Calculated properties

DFT (PBEsol) predicts that PtCu3 [Pm-3m] (remark: doubtful) has an average band velocity magnitude at EF of 4.964 10⁵ m/s.
HSEsol predicts that the Ag-La-Y compound AgLa2Y [P4/mmm, tetragonal] (remark: doubtful) has an average band velocity magnitude at EF of 3.232 10⁵ m/s.
WC gives the Sn-Cu compound SnCu [R-3m, rhombohedral] (remark: doubtful) an average band velocity magnitude at EF of 12.29 10⁵ m/s.
DFT (PBEsol) predicts that GaAg3 [Pm-3m] (remark: doubtful) has an average band velocity magnitude at EF of 11.46 10⁵ m/s.
LAK gives NiAs-type scandium monotelluride [P6_3/mmc, hexagonal] (remark: doubtful) an average band velocity magnitude at EF of 2.789 10⁵ m/s.
r2SCAN meta-GGA gives LaGe (lanthanum monogermanide) [F-43m, cubic] (remark: doubtful) an average band velocity magnitude at EF of 3.702 10⁵ m/s.
HSE06 hybrid DFT gives the Zn-Nb-Pt compound ZnNbPt2 [P4/mmm, tetragonal] (at the lattice parameters of MgNbPt2) (remark: doubtful) an average band velocity magnitude at EF of 7.925 10⁵ m/s.
OFR2 predicts that the Ni-Au-Bi compound NiAuBi2 [P-3m1, trigonal] (at the lattice parameters of NiAuSn2) (remark: doubtful) has an average band velocity magnitude at EF of 7.644 10⁵ m/s.